Simulation summary

Calculations on Al5GaInN7 (#160) with r²SCAN yield a cell volume V (hexagonal axes, Z = 3) of 472.4 Å³.
Calculations on Ga5N3PAs (R3m) with PET-MAD-S 1.6 (machine-learned potential) yield a unit cell volume (hexagonal axes, Z = 3) of 448.4 Å³ and a volume per atom of 14.95 Å³.
With r2SCAN+rVV10, we obtain for 2H-chromium diselenide a volume of the conventional unit cell (6 atoms) of 121.4 Å³.
Calculations on LaS6Tl3Y2 (#12) with r2SCAN+rVV10 yield a unit cell volume (24 atoms) of 642.7 Å³.
With r²SCAN, we obtain for Be2InN5Si2 (#4) a conventional cell volume of 190.6 Å³ and a number of atoms in the cell of 20.
With PET-MAD-S 1.6 (machine-learned potential), we obtain for AgHg2MgTe4 (#40) a cell volume V of 1083 Å³ and a number of formula units Z of 4.
With GGA-PBEsol, we obtain for AlGa3Ge4Pt4 (#215) a cell volume of 210.3 Å³ and a number of atoms in the cell of 12.
With LDA, we obtain for Sc3In2N5 (Immm) a volume of the conventional unit cell (20 atoms) of 228.1 Å³.
Calculations on C6H7ClINO4 (#2) with r2SCAN+rVV10 yield a unit cell volume of 449.6 Å³ and a number of formula units Z of 2.
Calculations on GePd5 (#65) with r²SCAN yield a cell volume of 177.8 Å³, a number of formula units Z of 2 and a volume per atom of 14.82 Å³.
Calculations on Ga2InSb3 (#119) with PET-MAD-S 1.6 (machine-learned potential) yield a unit cell volume of 370.8 Å³ and a number of atoms in the cell of 12.
With PBE+D3(BJ), we obtain for HfSe2 (P63mc) a volume of the unit cell (6 atoms) of 147.7 Å³.
Calculations on Pr2Te4O11 (C2/c) with r2SCAN+D3 yield a unit cell volume (Z = 4) of 1047 Å³ and a volume per atom of 15.40 Å³.
With r2SCAN+rVV10, we obtain for C4LiNa3O8 (#2) a volume of the unit cell (32 atoms) of 347.8 Å³.
Calculations on TiWPtAl5 (Pmm2) with r²SCAN yield a volume of the conventional unit cell of 120.8 Å³ and a number of formula units Z of 1.
Calculations on rock-salt zirconium nitride (#225) with PET-OMAD-S (machine-learned potential) yield a unit cell volume of 94.23 Å³ and a number of formula units Z of 4.
With r²SCAN, we obtain for YbAuSb (P63mc) a unit cell volume of 144.5 Å³, a number of formula units Z of 2 and a volume per atom of 24.08 Å³.
With r²SCAN, we obtain for Bi4La5Sb (#71) a cell volume V of 731.2 Å³ and a number of formula units Z of 2.
With r2SCAN+U, we obtain for AuCoF6 (#87) a cell volume V (16 atoms) of 260.5 Å³ and a volume per atom of 16.28 Å³.
With r²SCAN, we obtain for O5Zn3Zr (#194) a unit cell volume (Z = 2) of 207.9 Å³.
With r²SCAN, we obtain for Ag3Cu2Sc3 (#189) a unit cell volume (8 atoms) of 143.8 Å³.
Calculations on CaAgTe2 (P4/mmm) with SevenNet-l3i5 (machine-learned potential) yield a unit cell volume of 117.2 Å³ and a number of atoms in the cell of 4.
Calculations on Ge2O8SiSn (#44) with MACE-MPA-0 (machine-learned potential) yield a conventional cell volume of 478.2 Å³ and a number of formula units Z of 4.
Calculations on BaH6V2 (#191) with r²SCAN yield a unit cell volume (9 atoms) of 97.83 Å³.